Simulation summary

[SCAN+rVV10] In2ZnHfN4 in Pm: unit-cell volume = 115.0 Å³, number of atoms in the cell = 8
[HSE06+D3] hexaiododisilane (SiI3) in R-3, rhombohedral: unit-cell volume (hexagonal axes) = 933.6 Å³, number of atoms in the cell = 24